Formula	Symmetry	System	Functional	Remark	Result
Sb2Se3	C2/m	Br on Se's site, site 4i at 0.47 0 0.71	r2SCAN+rVV10 with HSE06 band edges	-	trap level E_t − E_v (1+/0) 0.83 eV; donor ionization energy (1+/0) 0.00 eV
RuMo₂Se₄	No. 2	Br substituting for Se (Br(Se)), site multiplicity 2, Wyckoff letter i, coordinates 0.28, 0.79, 0.78	r2SCAN with HSE06 band edges	-	trap level E_t − E_v (1+/0) 0.88 eV; donor ionization energy (1+/0) 0.03 eV
Tl₂HfSe₃	No. 11	Al substituting for Hf (Al(Hf))	hybrid DFT (HSE06)	-	acceptor ionization energy (0/1-) 0.00 eV; trap depth E_c − E_t (0/1-) 1.02 eV
IGZO	No. 10	Zn-on-Ga antisite neighboring N substituting for O (Zn(Ga)–N(O)), long-range-ordered alloy	PBE0	-	trap level E_t − E_v (1-/2-) 3.01 eV
Zr3SiO8	I-42m	Zr vacancy, site 4d at 0 0.5 0.25	r2SCAN with HSE06 band edges	further charges may be stable	trap level E_t − E_v (1+/0) 1.47 eV; donor ionization energy (1+/0) 4.19 eV; acceptor ionization energy (0/1-) 1.67 eV; trap depth E_c − E_t (0/1-) 3.99 eV; trap level E_t − E_v (1-/3-) 1.69 eV; trap depth E_c − E_t (1-/3-) 3.96 eV
LaBiOS2	P4/nmm	O vacancy	hybrid DFT (HSE06)	further charges may be stable; The perfect crystal gains by a distortion that a defect or a carrier set off in another calculation, so it is probably unstable at 0 K, and these numbers are for the undistorted form	trap level E_t − E_v (2+/1+) 1.24 eV; trap depth E_c − E_t (2+/1+) 0.00 eV; trap level E_t − E_v (1+/0) 1.24 eV; donor ionization energy (1+/0) 0.00 eV
AgMg₂InSe₄	No. 121	Zn substituting for In (Zn(In))	r2SCAN+rVV10 with HSE06 band edges	-	acceptor ionization energy (0/1-) 0.26 eV; trap depth E_c − E_t (0/1-) 1.95 eV
InSiTe3	C2/m	Sb on Te's site, site 8j at 0.24 0.17 0.74	r2SCAN+rVV10 with HSE06 band edges	-	trap level E_t − E_v (1+/0) 0.35 eV; donor ionization energy (1+/0) 0.75 eV; acceptor ionization energy (0/1-) 0.43 eV; trap depth E_c − E_t (0/1-) 0.67 eV